{"formula": "cubic BaMoO3", "xc": "AM05", "volume of the unit cell (5 atoms) [Å³]": 64.52}
{"formula": "intermetallic YSc5Zn6", "sg": "Immm", "xc": "r²SCAN", "volume of the unit cell (Z = 2) [Å³]": 459.8}
{"formula": "vanadium ruthenium silicide (V5RuSi2)", "sg": "P-4m2", "xc": "HSEsol", "volume of the unit cell (Z = 1) [Å³]": 98.00, "volume per atom [Å³]": 12.25}
{"formula": "magnesium cobalt oxide (MgCoO2)", "sg": "Pmn21", "xc": "PBE", "remark": "not the ground state", "volume of the unit cell [Å³]": 96.49, "number of formula units Z": 2}
{"formula": "lead yttrium oxide (PbY2O5)", "sg": "Pnma", "xc": "r²SCAN", "volume of the unit cell (Z = 4) [Å³]": 454.4, "volume per atom [Å³]": 14.20}
{"formula": "L12 LiAl3", "xc": "r²SCAN", "volume of the unit cell [Å³]": 63.84, "number of formula units Z": 1}
{"formula": "Mn", "sg": "Fm-3m", "xc": "LDA", "volume of the unit cell [Å³]": 40.33, "number of atoms in the cell": 4}
{"formula": "BaSO4", "sg": "Cmcm", "xc": "PET-MAD-S 1.6 (machine-learned potential)", "volume of the unit cell [Å³]": 404.8, "number of formula units Z": 4}
{"formula": "Pt5SbSe3", "sg": "P21", "xc": "r²SCAN", "volume of the unit cell [Å³]": 349.7, "number of atoms in the cell": 18}
{"formula": "beta-Mg3As2", "xc": "BLYP+D3(BJ)", "volume of the unit cell [Å³]": 100.9, "number of atoms in the cell": 5}
{"formula": "magnesium cobalt zinc oxide (MgCo2Zn7O10)", "sg": "P3m1", "xc": "PBE+U", "volume of the unit cell [Å³]": 247.4, "number of formula units Z": 1, "volume per atom [Å³]": 12.37}
{"formula": "Al4PAsSb2", "sg": "P-4m2", "xc": "r2SCAN0", "volume of the unit cell [Å³]": 199.6, "number of formula units Z": 1, "volume per atom [Å³]": 24.94}
{"formula": "BaLa4Si3O13", "sg": "P63", "xc": "r²SCAN", "volume of the unit cell (42 atoms) [Å³]": 607.7, "volume per atom [Å³]": 14.47}
{"formula": "intermetallic IrCu", "sg": "P4/mmm", "xc": "PBEsol", "volume of the unit cell (2 atoms) [Å³]": 25.74}
{"formula": "Ga2B4As3Sb3", "sg": "P3m1", "xc": "HSE06", "volume of the unit cell [Å³]": 225.0, "number of atoms in the cell": 12}
{"formula": "copper tin iodide (Cu3Sn4I)", "sg": "C2/m", "xc": "r2SCAN+rVV10", "volume of the unit cell (Z = 2) [Å³]": 359.5}
{"formula": "SnSiO4", "sg": "P-3m1", "xc": "MACE-MPA-0 (machine-learned potential)", "volume of the unit cell [Å³]": 267.2, "number of formula units Z": 2, "volume per atom [Å³]": 22.27}
{"formula": "Ga3In2N5", "sg": "R-3m", "xc": "PBEsol", "volume of the unit cell (hexagonal axes, 30 atoms) [Å³]": 320.2}
{"formula": "intermetallic LuCd2", "sg": "P6/mmm", "xc": "PBEsol", "volume of the unit cell (Z = 1) [Å³]": 67.00, "volume per atom [Å³]": 22.33}
{"formula": "intermetallic HfNiGa", "sg": "I4mm", "xc": "r2SCAN+rVV10", "volume of the unit cell (Z = 2) [Å³]": 89.94, "volume per atom [Å³]": 14.99}
{"formula": "chromium manganese silicide (CrMnSi2)", "sg": "P21", "xc": "SevenNet-l3i5 (machine-learned potential)", "volume of the unit cell [Å³]": 94.17, "number of formula units Z": 2}
{"formula": "magnesium platinum phosphide (Mg2Pt5P2)", "sg": "P4/mmm", "xc": "MS-B86bl", "volume of the unit cell (Z = 1) [Å³]": 137.3}
{"formula": "intermetallic Y5Pb3", "sg": "P63/mcm", "xc": "MS2", "volume of the unit cell [Å³]": 462.9, "number of formula units Z": 2}
{"formula": "ordered PbS0.5Te0.5", "sg": "Pmn21", "xc": "rVV10", "volume of the unit cell [Å³]": 258.3, "number of atoms in the cell": 8, "volume per atom [Å³]": 32.28}